{"formula": "KGdPo2", "sg": "R-3m", "xc": "r2SCAN+rVV10 shifted to the HSE06 gap", "calculated onset–gap separation (E_onset − E_gap) [eV]": 0.33, "direct-transition absorption onset at α = 10 × 10⁴ cm⁻¹ [eV]": 2.52, "α_direct at λ = 589 nm [per μm]": 2.5, "ideal solar conversion efficiency of a 0.5 micron thick PV cell without phonon-assisted absorption [%]": 22.0}
{"formula": "Li2Mg2US6", "sg": "C2/m", "xc": "r2SCAN shifted to the HSE06 gap", "calculated onset–gap separation (E_onset − E_gap) [eV]": 0.42, "direct-transition absorption onset at α = 10 × 10⁴ cm⁻¹ [eV]": 2.89, "α_direct at λ = 589 nm [per μm]": 0.00, "ideal solar conversion efficiency of a 0.5 micron thick PV cell without phonon-assisted absorption [%]": 10.3}
{"formula": "chromium disilicide", "sg": "Fddd", "xc": "r2SCAN shifted to the HSE06 gap", "calculated onset–gap separation (E_onset − E_gap) [eV]": 0.39, "direct-transition absorption onset at α = 10 × 10⁴ cm⁻¹ [eV]": 1.41, "α_direct at λ = 589 nm [per μm]": 34, "ideal solar conversion efficiency of a 0.5 micron thick PV cell without phonon-assisted absorption [%]": 16.9}
{"formula": "CuSi2P3", "sg": "Cc", "xc": "r2SCAN shifted to the HSE06 gap", "calculated onset–gap separation (E_onset − E_gap) [eV]": 0.90, "direct-transition absorption onset at α = 10 × 10⁴ cm⁻¹ [eV]": 2.18, "α_direct at λ = 589 nm [per μm]": 7.2, "ideal solar conversion efficiency of a 0.5 micron thick PV cell without phonon-assisted absorption [%]": 13.3}
{"formula": "FrMnAs", "sg": "P4/nmm", "xc": "r2SCAN+rVV10 shifted to the HSE06 gap", "calculated onset–gap separation (E_onset − E_gap) [eV]": 0.04, "direct-transition absorption onset at α = 10 × 10⁴ cm⁻¹ [eV]": 2.07, "α_direct at λ = 589 nm [per μm]": 12, "ideal solar conversion efficiency of a 0.5 micron thick PV cell without phonon-assisted absorption [%]": 31.0}
{"formula": "Rb2LaUTe4", "sg": "P2/m", "xc": "r2SCAN+rVV10 shifted to the HSE06 gap", "calculated onset–gap separation (E_onset − E_gap) [eV]": 0.05, "direct-transition absorption onset at α = 10 × 10⁴ cm⁻¹ [eV]": 3.43, "α_direct at λ = 589 nm [per μm]": 3.3, "ideal solar conversion efficiency of a 0.5 micron thick PV cell without phonon-assisted absorption [%]": 30.0}
{"formula": "RbKLiAs", "sg": "R3m", "xc": "r2SCAN+rVV10 shifted to the HSE06 gap", "calculated onset–gap separation (E_onset − E_gap) [eV]": 0.04, "direct-transition absorption onset at α = 10 × 10⁴ cm⁻¹ [eV]": 2.18, "α_direct at λ = 589 nm [per μm]": 9.1, "ideal solar conversion efficiency of a 0.5 micron thick PV cell without phonon-assisted absorption [%]": 24.4}
{"formula": "Pb2SBr2", "sg": "Cmcm", "xc": "r2SCAN+rVV10 shifted to the HSE06 gap", "calculated onset–gap separation (E_onset − E_gap) [eV]": 0.42, "direct-transition absorption onset at α = 10 × 10⁴ cm⁻¹ [eV]": 3.23, "α_direct at λ = 589 nm [per μm]": 0.00, "ideal solar conversion efficiency of a 0.5 micron thick PV cell without phonon-assisted absorption [%]": 5.9}
{"formula": "BaPb4S5", "sg": "Immm", "xc": "r2SCAN+rVV10 shifted to the HSE06 gap", "calculated onset–gap separation (E_onset − E_gap) [eV]": 0.13, "direct-transition absorption onset at α = 10 × 10⁴ cm⁻¹ [eV]": 2.34, "α_direct at λ = 589 nm [per μm]": 6.5, "ideal solar conversion efficiency of a 0.5 micron thick PV cell without phonon-assisted absorption [%]": 26.7}
{"formula": "TlMnAuCl6", "sg": "C2", "xc": "r2SCAN+U+rVV10 shifted to the HSE06 gap", "calculated onset–gap separation (E_onset − E_gap) [eV]": 0.12, "direct-transition absorption onset at α = 10 × 10⁴ cm⁻¹ [eV]": 1.84, "α_direct at λ = 589 nm [per μm]": 11, "ideal solar conversion efficiency of a 0.5 micron thick PV cell without phonon-assisted absorption [%]": 26.0}
{"formula": "TaHTeSe", "sg": "R3m", "xc": "r2SCAN+rVV10 shifted to the HSE06 gap", "calculated onset–gap separation (E_onset − E_gap) [eV]": 0.54, "direct-transition absorption onset at α = 10 × 10⁴ cm⁻¹ [eV]": 2.81, "α_direct at λ = 589 nm [per μm]": 0.00, "ideal solar conversion efficiency of a 0.5 micron thick PV cell without phonon-assisted absorption [%]": 9.9}
{"formula": "CaGa2Te4", "sg": "Cccm", "xc": "r2SCAN+rVV10 shifted to the HSE06 gap", "calculated onset–gap separation (E_onset − E_gap) [eV]": 1.26, "direct-transition absorption onset at α = 10 × 10⁴ cm⁻¹ [eV]": 2.49, "α_direct at λ = 589 nm [per μm]": 0.45, "ideal solar conversion efficiency of a 0.5 micron thick PV cell without phonon-assisted absorption [%]": 6.9}
{"formula": "KLiPaSe3", "sg": "Cmcm", "xc": "r2SCAN+rVV10 shifted to the HSE06 gap", "calculated onset–gap separation (E_onset − E_gap) [eV]": 0.24, "direct-transition absorption onset at α = 10 × 10⁴ cm⁻¹ [eV]": 4.46, "α_direct at λ = 589 nm [per μm]": 0.00, "ideal solar conversion efficiency of a 0.5 micron thick PV cell without phonon-assisted absorption [%]": 9.5}
{"formula": "SbPS4", "sg": "P21/m", "xc": "r2SCAN+rVV10 shifted to the HSE06 gap", "calculated onset–gap separation (E_onset − E_gap) [eV]": 0.21, "direct-transition absorption onset at α = 10 × 10⁴ cm⁻¹ [eV]": 2.45, "α_direct at λ = 589 nm [per μm]": 0.00, "ideal solar conversion efficiency of a 0.5 micron thick PV cell without phonon-assisted absorption [%]": 16.0}
{"formula": "guanajuatite (bismuth selenide)", "xc": "r2SCAN shifted to the HSE06 gap + spin-orbit coupling", "calculated onset–gap separation (E_onset − E_gap) [eV]": 0.02, "direct-transition absorption onset at α = 10 × 10⁴ cm⁻¹ [eV]": 1.43, "α_direct at λ = 589 nm [per μm]": 44, "ideal solar conversion efficiency of a 0.5 micron thick PV cell without phonon-assisted absorption [%]": 31.0}
{"formula": "CaCr(PO4)2", "sg": "P-3", "xc": "r2SCAN+U shifted to the HSE06 gap", "calculated onset–gap separation (E_onset − E_gap) [eV]": 0.19, "direct-transition absorption onset at α = 10 × 10⁴ cm⁻¹ [eV]": 2.01, "α_direct at λ = 589 nm [per μm]": 25, "ideal solar conversion efficiency of a 0.5 micron thick PV cell without phonon-assisted absorption [%]": 20.5}
{"formula": "RhGeTe3", "sg": "R-3", "xc": "r2SCAN+rVV10 shifted to the HSE06 gap", "calculated onset–gap separation (E_onset − E_gap) [eV]": 0.63, "direct-transition absorption onset at α = 10 × 10⁴ cm⁻¹ [eV]": 1.45, "α_direct at λ = 589 nm [per μm]": 27, "ideal solar conversion efficiency of a 0.5 micron thick PV cell without phonon-assisted absorption [%]": 11.1}
{"formula": "Ba6AmCl2F12", "sg": "P-6", "xc": "r2SCAN shifted to the HSE06 gap", "calculated onset–gap separation (E_onset − E_gap) [eV]": 1.16, "direct-transition absorption onset at α = 10 × 10⁴ cm⁻¹ [eV]": 4.19, "α_direct at λ = 589 nm [per μm]": 0.00, "ideal solar conversion efficiency of a 0.5 micron thick PV cell without phonon-assisted absorption [%]": 2.7}
{"formula": "C15H15Br2Cu2N3O3", "sg": "P-1", "xc": "r2SCAN+rVV10 shifted to the HSE06 gap", "calculated onset–gap separation (E_onset − E_gap) [eV]": 0.01, "direct-transition absorption onset at α = 10 × 10⁴ cm⁻¹ [eV]": 2.62, "α_direct at λ = 589 nm [per μm]": 0.00, "ideal solar conversion efficiency of a 0.5 micron thick PV cell without phonon-assisted absorption [%]": 16.2}
{"formula": "Sr2ErPaBi4", "sg": "P2/m", "xc": "r2SCAN+rVV10 shifted to the HSE06 gap", "remark": "4f levels left out", "calculated onset–gap separation (E_onset − E_gap) [eV]": 0.10, "direct-transition absorption onset at α = 10 × 10⁴ cm⁻¹ [eV]": 1.06, "α_direct at λ = 589 nm [per μm]": 44, "ideal solar conversion efficiency of a 0.5 micron thick PV cell without phonon-assisted absorption [%]": 10.3}
{"formula": "KPrTe2", "sg": "R-3m", "xc": "r2SCAN+rVV10 shifted to the HSE06 gap", "remark": "4f levels left out", "calculated onset–gap separation (E_onset − E_gap) [eV]": 0.78, "direct-transition absorption onset at α = 10 × 10⁴ cm⁻¹ [eV]": 2.79, "α_direct at λ = 589 nm [per μm]": 0.00, "ideal solar conversion efficiency of a 0.5 micron thick PV cell without phonon-assisted absorption [%]": 6.2}
{"formula": "BiCuMgS3", "sg": "P21/m", "xc": "r2SCAN shifted to the HSE06 gap + spin-orbit coupling", "calculated onset–gap separation (E_onset − E_gap) [eV]": 0.00, "direct-transition absorption onset at α = 10 × 10⁴ cm⁻¹ [eV]": 1.48, "α_direct at λ = 589 nm [per μm]": 22, "ideal solar conversion efficiency of a 0.5 micron thick PV cell without phonon-assisted absorption [%]": 23.3}
{"formula": "Sn2VF6", "sg": "C2/m", "xc": "r2SCAN+U+rVV10 shifted to the HSE06 gap", "calculated onset–gap separation (E_onset − E_gap) [eV]": 0.37, "direct-transition absorption onset at α = 10 × 10⁴ cm⁻¹ [eV]": 5.41, "α_direct at λ = 589 nm [per μm]": 0.00, "ideal solar conversion efficiency of a 0.5 micron thick PV cell without phonon-assisted absorption [%]": 9.1}
{"formula": "Rb3Bi2USe6", "sg": "C2/m", "xc": "r2SCAN+rVV10 shifted to the HSE06 gap", "calculated onset–gap separation (E_onset − E_gap) [eV]": 0.28, "direct-transition absorption onset at α = 10 × 10⁴ cm⁻¹ [eV]": 3.62, "α_direct at λ = 589 nm [per μm]": 8.0, "ideal solar conversion efficiency of a 0.5 micron thick PV cell without phonon-assisted absorption [%]": 25.5}
{"formula": "RbCuH2F8", "sg": "C2/m", "xc": "r2SCAN shifted to the HSE06 gap", "calculated onset–gap separation (E_onset − E_gap) [eV]": 0.20, "direct-transition absorption onset at α = 10 × 10⁴ cm⁻¹ [eV]": 3.01, "α_direct at λ = 589 nm [per μm]": 0.00, "ideal solar conversion efficiency of a 0.5 micron thick PV cell without phonon-assisted absorption [%]": 6.7}
{"formula": "PbMn2O6", "sg": "P-31m", "xc": "r2SCAN+U shifted to the HSE06 gap", "calculated onset–gap separation (E_onset − E_gap) [eV]": 0.19, "direct-transition absorption onset at α = 10 × 10⁴ cm⁻¹ [eV]": 2.79, "α_direct at λ = 589 nm [per μm]": 0.00, "ideal solar conversion efficiency of a 0.5 micron thick PV cell without phonon-assisted absorption [%]": 12.8}
{"formula": "RbSn(SO4)2", "sg": "P-3", "xc": "r2SCAN shifted to the HSE06 gap", "calculated onset–gap separation (E_onset − E_gap) [eV]": 3.07, "direct-transition absorption onset at α = 10 × 10⁴ cm⁻¹ [eV]": 4.44, "α_direct at λ = 589 nm [per μm]": 0.00, "ideal solar conversion efficiency of a 0.5 micron thick PV cell without phonon-assisted absorption [%]": 0.0}
{"formula": "YbI2", "sg": "P-3m1", "xc": "r2SCAN shifted to the HSE06 gap + spin-orbit coupling", "calculated onset–gap separation (E_onset − E_gap) [eV]": 0.10, "direct-transition absorption onset at α = 10 × 10⁴ cm⁻¹ [eV]": 2.66, "α_direct at λ = 589 nm [per μm]": 0.00, "ideal solar conversion efficiency of a 0.5 micron thick PV cell without phonon-assisted absorption [%]": 10.0}
{"formula": "BiCdI", "sg": "P21/m", "xc": "r2SCAN shifted to the HSE06 gap + spin-orbit coupling", "calculated onset–gap separation (E_onset − E_gap) [eV]": 0.07, "direct-transition absorption onset at α = 10 × 10⁴ cm⁻¹ [eV]": 1.29, "α_direct at λ = 589 nm [per μm]": 22, "ideal solar conversion efficiency of a 0.5 micron thick PV cell without phonon-assisted absorption [%]": 24.5}
{"formula": "Cs3OF", "sg": "P21/m", "xc": "r2SCAN+rVV10 shifted to the HSE06 gap", "calculated onset–gap separation (E_onset − E_gap) [eV]": 0.34, "direct-transition absorption onset at α = 10 × 10⁴ cm⁻¹ [eV]": 3.54, "α_direct at λ = 589 nm [per μm]": 0.00, "ideal solar conversion efficiency of a 0.5 micron thick PV cell without phonon-assisted absorption [%]": 4.9}
{"formula": "CsScPo2", "sg": "P63/mmc", "xc": "r2SCAN shifted to the HSE06 gap + spin-orbit coupling", "calculated onset–gap separation (E_onset − E_gap) [eV]": 0.50, "direct-transition absorption onset at α = 10 × 10⁴ cm⁻¹ [eV]": 1.53, "α_direct at λ = 589 nm [per μm]": 24, "ideal solar conversion efficiency of a 0.5 micron thick PV cell without phonon-assisted absorption [%]": 11.9}
{"formula": "Ag2PbNpCl8", "sg": "P-1", "xc": "r2SCAN+rVV10 shifted to the HSE06 gap", "calculated onset–gap separation (E_onset − E_gap) [eV]": 0.23, "direct-transition absorption onset at α = 10 × 10⁴ cm⁻¹ [eV]": 4.90, "α_direct at λ = 589 nm [per μm]": 0.00, "ideal solar conversion efficiency of a 0.5 micron thick PV cell without phonon-assisted absorption [%]": 11.8}